crystal; space group; case; theory; surface ionization potential (IP) [eV]
(0001)-oriented rhombohedral Cr2S3 surface; -; terminated by half a layer of Cr over 3 S, from the bulk band edges; DFT (r2SCAN); 5.10
Sr2B2O5; P21/c; (211) surface, ending in 2 O over 2 O and Sr2B2O2, from the bulk band edges; hybrid DFT (HSE06); 6.56
SrSi2O5; Cmce; (112) surface, ending in half a plane of O over SiO2, from the bulk band edges; hybrid DFT (HSE06); 7.43
(100)-oriented Na2O7Si2Zn2 surface; Ama2, orthorhombic; terminated by half a layer of Na over O, from the bulk band edges; hybrid DFT (HSE06); 6.85
Li2CuW2O8; P-1; (101) surface, ending in Li over O and O, from the bulk band edges; hybrid DFT (HSE06); 7.46
(11-20)-oriented BaO6Ru2 surface; P-31m, trigonal; terminated by 2 O over O, from the bulk band edges; hybrid DFT (HSE06); 6.25
In2(C2O4)(SeO3)2·4H2O; P-1; (001) surface, ending in O over O and H, from the bulk band edges; hybrid DFT (HSE06); 7.63
(100)-oriented CuN3 surface; I4_1/amd, tetragonal; terminated by CuN3 over N, from the bulk band edges; hybrid DFT (HSE06); 5.14
(001)-oriented AgF4Na surface; I4/mcm, tetragonal; terminated by half a layer of Na over 2 F, from the bulk band edges; hybrid DFT (HSE06); 7.86
M'-LuTaO4; P2/c; (11-1) surface, ending in O over O, O and TaO, from the bulk band edges; hybrid DFT (HSE06); 8.48
parakeldyshite (Na2O7Si2Zr); -; (1-10)-oriented surface; DFT (r2SCAN); 5.79
(11-1)-oriented AgAlSTe surface; Cc, monoclinic; terminated by S over Al, from the bulk band edges; r²SCAN+rVV10; 5.74